First-principles data

La2Pt4CuSi3 in P-4m2, (112) surface, ending in PtSi over La2Pt2CuSi; r2SCAN; γ_surf 1.17 J m⁻²
rhombohedral ZnPtF6 in R-3, point defect Co(Zn); r2SCAN with HSE06 band edges (remark: further charges may be stable); (+/0) CTL above the VBM 1.29 eV; (+/0) CTL below the CBM 3.07 eV
monoclinic Rb3SnCl6 in P21/c; r2SCAN+rVV10; ΔE_hull 88 meV atom⁻¹; atomisation energy per atom 3.23 eV/atom; calculated density 2.98 g/cm3; E_form (SOC) -1.849 eV/atom
orthorhombic CaAlO(BO3) in Ccc2; r2SCAN; elastic stiffness C11 119 GPa; elastic stiffness C12 84.9 GPa; elastic stiffness C13 62.5 GPa; elastic stiffness C22 130 GPa; elastic stiffness C23 56.5 GPa; elastic stiffness C33 196 GPa
TiTa2 in I4/mmm, Sn substituting for Ta, 1 in 18; r2SCAN; near-Fermi-level density of states (DOS, window half-width ≈ 0.4 eV) 1.365 states/eV per atom
Nb2Pd2SiGe in Pmn21; MS1 (remark: doubtful: it includes the strain energy of another functional's geometry); mixing energy relative to NbPdSi and NbPdGe in the Pnma structure 1.687 meV atom⁻¹
LaRhSn2 in Cmcm; r2SCAN; elastic stiffness C44 39.1 GPa; elastic stiffness C55 38.9 GPa; elastic stiffness C66 12.8 GPa
CaLa2Sn5 in Cmcm; r2SCAN; resistivity × MFP, worst axis 38.4 ×10⁻¹⁶ Ω m²